DFT results

formula & symmetry & method & result \\
\hline
irarsite (IrAsS) & P2$_{1}$3, cubic & DFT (r2SCAN) & unit cell volume (12 atoms) 196.2 Å³; volume per atom 16.35 Å³ \\
La6LuScO2 & Fm-3m & MACE-MPA-0 (machine-learned potential) & unit cell volume 1088 Å³; number of formula units Z 4; volume per atom 27.19 Å³ \\
LiAgGa2S4 & I-4 & AM05 & conventional cell volume (16 atoms) 329.0 Å³ \\
Y10In3Te3 & P-62m & DFT (r2SCAN) & unit-cell volume 452.0 Å³; number of formula units Z 1 \\
K$_{9}$Pb & P6$_{3}$/m, hexagonal & DFT (r2SCAN) & conventional cell volume (20 atoms) 1340 Å³ \\
Eu$_{3}$Rh$_{3}$Sb$_{4}$ & I$\bar{4}$3d, cubic & PBE+U & volume of the conventional unit cell (40 atoms) 1004 Å³ \\
orthorhombic barium cerate & Pnma, orthorhombic & DFT (r2SCAN) & cell volume 343.0 Å³; number of formula units Z 4; volume per atom 17.15 Å³ \\
ZrTi$_{3}$N$_{5}$ & Cm, monoclinic & DFT (r2SCAN) & unit cell volume (18 atoms) 209.0 Å³ \\
YCsO$_{2}$ & P6$_{3}$/mmc, hexagonal & DFT (r2SCAN) & unit-cell volume (Z = 2) 164.9 Å³ \\
HfGe$_{11}$N$_{16}$ & Pm, monoclinic & r²SCANh & volume of the conventional unit cell 352.2 Å³; number of atoms in the cell 28 \\
MnCoNi$_{6}$ & Pmm2, orthorhombic & DFT (PBEsol) & cell volume (Z = 1) 84.84 Å³; volume per atom 10.60 Å³ \\
K$_{2}$HfH$_{6}$ & P$\bar{6}$2m, hexagonal & BLYP & cell volume (Z = 1) 119.0 Å³ \\